| crystal | symmetry | method | result |
|---|---|---|---|
| Sr2Ca2As2S | I4/mmm, No. 139 | DFT (r2SCAN) | conventional cell volume (Z = 2) 422.2 Å³; volume per atom 30.15 Å³ |
| Mg4IrPtSi2 | P-6m2, No. 187 | PET-OMat-S (machine-learned potential) | unit-cell volume 136.4 Å³; number of formula units Z 1 |
| Li2Be(CO3)2 | C2, No. 5 | PBE0 | unit cell volume (Z = 2) 242.9 Å³; volume per atom 11.04 Å³ |
| Ca2Pd2Ag | Immm | PET-OMAD-S (machine-learned potential) | volume of the conventional unit cell 211.7 Å³; number of atoms in the cell 10; volume per atom 21.17 Å³ |